DFT results

formula & space group & system & method & result \\
\hline
tantalum oxynitride & No. 12 & N$_{O}$ center, 4i site at (0.36, 0, 0.79) & r²SCAN with HSE06 band edges & trap level E$_t$ − E$_v$ (3+/2+) 0.56 eV; trap depth E$_c$ − E$_t$ (3+/2+) 2.82 eV \\
ScHf$_2$Al$_9$ & No. 123 & - & DFT-r2SCAN & principal EFG component V$_{zz}$ at the Sc site 0.78 ×10²¹ V/m²; asymmetry parameter η of the Sc EFG tensor 0.00; magnitude of C$_Q$(Sc) 4.16 MHz; frequency of the uppermost Sc NQR line 0.891 MHz; principal EFG component V$_{zz}$ at the Hf site -1.91 ×10²¹ V/m²; asymmetry parameter η of the Hf EFG tensor 0.00 \\
CuZn5 & Amm2 & - & DFT-r2SCAN & unscreened Drude plasma energy 8.26 eV; unscreened plasma energy (minimum over polarisation directions) 8.16 eV; position of the lowest plasmon resonance 12.42 eV; Q$_{LSP}$ (−ε′/ε″) at 633 nm 0.07; percentage of solar radiation absorbed by an opaque slab 27 %; visible light transmission (VLT) through a 10 nm film 9 % \\
BaCuFeF$_7$ & No. 9 & - & r²SCAN+U and HSE06 & vibrational frequency with the highest IR intensity 498 cm-1; intensity of the strongest infrared line 547 km/mol; total infrared intensity 2769 km/mol; max. polar LO freq. 605 cm-1 \\